formula	symmetry	theory	Re(ε) at 633 nm	ε″(633 nm)
YNi2Zn5	Immm	r²SCAN	-10	13
ScHfNi2	#38	r²SCAN	-1.8	21
ordered Zr0.5Ti0.5N	#141	r²SCAN	-8.6	2.2
La3Ni7Cu2	#166	r²SCAN	-2.6	24
NdSbTe	#129	r²SCAN+rVV10	3.7	5.9
ZrRu2Si2	#139	r²SCAN	4.9	13
Ca3Mg2In3	#71	r²SCAN	-7.6	24
Co3Ga	#139	r²SCAN	-7.9	17
Y2MgGa9	#123	r²SCAN	-25	35
Ta2VB6	#191	r²SCAN	-16	17
ScIrPdAl	F-43m	r²SCAN	-2.7	9.3
La4RuAg2	#12	r²SCAN	-2.9	17